Calculations on tetragonal Ag2TlInS4 (I-4) with DFT-r2SCAN yield a calculated direct gap E_g,dir of 0.227 eV.
Calculations on electron transport in tetragonal Li6WN4 (lithium nitridotungstate) (P42/nmc) with r²SCAN + SOC yield a Seebeck coefficient α for a doping density of 1e+18/cm³ at 900 K of -792 μV K⁻¹, a Seebeck coefficient α for a doping density of 1e+19/cm³ at 900 K of -594 μV K⁻¹, a Seebeck coefficient α for a doping density of 1e+20/cm³ at 900 K of -396 μV K⁻¹ and a Seebeck coefficient α for a doping density of 1e+21/cm³ at 900 K of -205 μV K⁻¹.
With r²SCAN+rVV10, we obtain for tetragonal AgInGeS4 (I-4) an energy above the hull (EAH) of 4 meV per atom, a cohesive energy of 3.66 eV atom⁻¹ and a ρ of 4.16 g cm⁻³.
Calculations on A15 Zr3Sn (Pm-3n) with DFT-r2SCAN yield a ħω_p of 3.56 eV, an rms electron group velocity at E_F of 3.31 ×10⁵ m/s, an electrical resistivity times electron MFP of 13.6 ×10⁻¹⁶ Ω m² and a transport spin polarization P_t of 19 %.
With DFT-PBEsol, we obtain for rhombohedral Ba4N2HBr (R-3m) (+0.75% biaxial strain parallel to (0001)) (remark: without LO-TO splitting) a top zone-centre optical mode of 708 cm-1.
Calculations on cubic Li2EuPb (Fm-3m) with DFT-r2SCAN yield a magnetization M of 0.00 μB/atom.
Calculations on electron transport in monoclinic Ba5Zn2(BO3)4F2 (C2/c) with r²SCAN + SOC yield a highest power factor normalised by the relaxation time at 300 K of 3.2 ×10¹⁰ W/(m K² s), a highest power factor normalised by the relaxation time at 600 K of 7.7 ×10¹⁰ W/(m K² s) and a highest power factor normalised by the relaxation time at 900 K of 12 ×10¹⁰ W/(m K² s).
With r²SCAN with the coupling to phonons, we obtain for tetragonal ZrTi2Ga4 (I4/mmm) a r2SCAN electronic specific heat coefficient γ, including any spin-orbit correction of 14.25 mJ/(mol K²).